Simulation summary

Crystal	Symmetry	Theory	Result
HgIrTe4	P2/m	PBEsol	conventional cell volume 158.7 Å³; number of formula units Z 1
Al2In3As2Sb3	Imm2	CHGNet 0.3.0 (machine-learned potential)	conventional cell volume 616.4 Å³; number of formula units Z 2; volume per atom 30.82 Å³
CrTmGe	I4/mmm	r²SCAN	conventional cell volume (12 atoms) 232.4 Å³; volume per atom 19.37 Å³
Ni2Ru3CoSi3	I-4m2	PBEsol	conventional cell volume (18 atoms) 242.7 Å³